{"formula": "Pb₂HfTiO₆", "sg": "Imm2", "xc": "LDA+U", "unit cell volume [Å³]": 256.7, "number of formula units Z": 2}
{"formula": "VPd5Cu2", "sg": "Pbam", "xc": "r2SCAN meta-GGA", "unit cell volume (16 atoms) [Å³]": 223.7, "volume per atom [Å³]": 13.98}
{"formula": "Co2SiO4", "sg": "Fd-3m", "xc": "PET-OMat-S (machine-learned potential)", "unit-cell volume (Z = 8) [Å³]": 550.5, "volume per atom [Å³]": 9.831}
{"formula": "BaGa₄O₇", "sg": "C2/c", "xc": "r2SCAN meta-GGA", "volume of the conventional unit cell (48 atoms) [Å³]": 720.0, "volume per atom [Å³]": 15.00}
{"formula": "CsAuCl6", "sg": "R-3m", "xc": "r2SCAN+rVV10", "unit-cell volume (hexagonal axes, 24 atoms) [Å³]": 684.2}
{"formula": "RbBr₃", "sg": "P4/mmm", "xc": "r2SCAN+rVV10", "volume of the conventional unit cell (4 atoms) [Å³]": 162.2}
{"formula": "SrYAg₂", "sg": "P4/mmm", "xc": "r2SCAN meta-GGA", "cell volume V (Z = 1) [Å³]": 106.4}
{"formula": "LaMnNi4", "sg": "Cmmm", "xc": "r2SCAN meta-GGA", "unit cell volume [Å³]": 177.1, "number of formula units Z": 2, "volume per atom [Å³]": 14.76}